First-principles data

[r2SCAN] BiSnAu2 (Amm2, no. 38): conventional cell volume = 196.3 Å³, number of formula units Z = 2
[MACE-MPA-0 (machine-learned potential)] KBr2 (C2/m, no. 12): conventional cell volume = 535.8 Å³, number of atoms in the cell = 12
[r2SCAN+rVV10] NaBiGe2Cl8 (P-1): conventional cell volume = 327.4 Å³, number of formula units Z = 1
[GFN1-xTB (tight binding)] Al3Ga4N2As5 (R3m, no. 160): conventional cell volume (hexagonal axes) = 836.6 Å³, number of formula units Z = 3
[PET-OMat-S (machine-learned potential)] TaW2Ru9 (P-3m1): conventional cell volume = 174.1 Å³, number of atoms in the cell = 12, volume per atom = 14.51 Å³
[r2SCAN] lanthanum yttriate (Cm, no. 8): conventional cell volume (Z = 6) = 461.4 Å³, volume per atom = 15.38 Å³
[PBE+D3(BJ)] BiSbSeTe2 (C2/m, no. 12): conventional cell volume = 614.5 Å³, number of formula units Z = 4
[r2SCAN+SOC] SrScIn (P4/nmm): conventional cell volume (6 atoms) = 194.0 Å³